First-principles data

Within DFT-r2SCAN, fcc nickel is found to have a unit cell volume of 42.11 Å³, a number of atoms in the cell of 4 and a volume per atom of 10.53 Å³.
Within AM05, Ba2LaTaO6 in P4/mmm is found to have a cell volume V (Z = 1) of 164.4 Å³.
Within DFT-r2SCAN, monoclinic Pt₃Ni₄ in C2/m, No. 12 is found to have a conventional cell volume (14 atoms) of 179.3 Å³.
Ru3As2 in P-3m1 was studied in DFT-PBEsol, where its unit cell volume equals 75.05 Å³, its number of atoms in the cell equals 5 and its volume per atom equals 15.01 Å³.
Within r2SCAN+rVV10, monoclinic Sr₁₃Sn₅Te₁₈ in Cm, No. 8 is found to have a unit cell volume (Z = 2) of 2596 Å³.
Within DFT-r2SCAN, Ga2SeS in P2/m is found to have a volume of the conventional unit cell (8 atoms) of 197.4 Å³ and a volume per atom of 24.67 Å³.
rhombohedral Tl₃SeO₃F₃ in R3m, No. 160 was studied in SevenNet-0 (machine-learned potential), where its volume of the unit cell (hexagonal axes) equals 545.1 Å³ and its number of atoms in the cell equals 30.
monoclinic Al₆As₃Sb₂P in Cm, No. 8 was studied in DFT-PBEsol, where its cell volume V equals 586.7 Å³, its number of formula units Z equals 2 and its volume per atom equals 24.44 Å³.
ScIn2AlO6 in P-6m2 was studied in DFT-PBE, where its volume of the conventional unit cell (Z = 1) equals 122.3 Å³.
Within PET-OMat-S (machine-learned potential), monoclinic MoWCo₃Pt₄ in Cm, No. 8 is found to have a unit cell volume of 251.1 Å³ and a number of atoms in the cell of 18.
Within MS0, monoclinic InAl₂PSb₂ in Cm, No. 8 is found to have a cell volume V (12 atoms) of 337.2 Å³ and a volume per atom of 28.10 Å³.
Within DFT-r2SCAN, In17Mo4S32 in R3m is found to have a volume of the conventional unit cell (hexagonal axes) of 3563 Å³ and a number of atoms in the cell of 159.
Within DFT-r2SCAN, orthorhombic Sr₄Pd₃In in Pmm2, No. 25 is found to have a unit cell volume (8 atoms) of 237.0 Å³ and a volume per atom of 29.63 Å³.
Within r2SCAN+rVV10, TlO(OH) in R3m is found to have a unit-cell volume (hexagonal axes) of 147.7 Å³, a number of formula units Z of 3 and a volume per atom of 12.31 Å³.
Within rMS-RPBEl, TaPd in Pmma is found to have a unit cell volume (4 atoms) of 63.94 Å³.
Within DFT-PBEsol, orthorhombic Ti₂Ir₂SiGe in Pmn2₁, No. 31 is found to have a cell volume (12 atoms) of 175.8 Å³ and a volume per atom of 14.65 Å³.
Within DFT-HSE06, Sc2GeSe4 in Fd-3m is found to have a unit-cell volume of 1456 Å³, a number of formula units Z of 8 and a volume per atom of 26.00 Å³.
Within DFT-PBEsol, monoclinic NaAlAs in C2/m, No. 12 is found to have a cell volume of 263.0 Å³ and a number of atoms in the cell of 12.
Within DFT-PBEsol, orthorhombic Mg₅Al₂Zn in Amm2, No. 38 is found to have a unit cell volume of 309.9 Å³, a number of formula units Z of 2 and a volume per atom of 19.37 Å³.
orthorhombic Sr₃(CN₂)F₄ in Cmmm, No. 65 was studied in DFT-r2SCAN, where its cell volume V (20 atoms) equals 326.6 Å³.
Within DFT-r2SCAN, orthorhombic CaPtZn₂ in Cmcm, No. 63 is found to have a unit-cell volume of 301.8 Å³ and a number of atoms in the cell of 16.
orthorhombic BaSr₂RhO₅ in Immm, No. 71 was studied in PET-OMat-S (machine-learned potential), where its cell volume V (Z = 2) equals 279.3 Å³.
tetragonal Sc₄MgIr₅ in P4/mmm, No. 123 was studied in DFT-r2SCAN, where its unit-cell volume equals 161.7 Å³, its number of atoms in the cell equals 10 and its volume per atom equals 16.17 Å³.
tetragonal MgPdRuGe₂ in I4̄m2, No. 119 was studied in DFT-PBEsol, where its cell volume V equals 170.0 Å³, its number of atoms in the cell equals 10 and its volume per atom equals 17.00 Å³.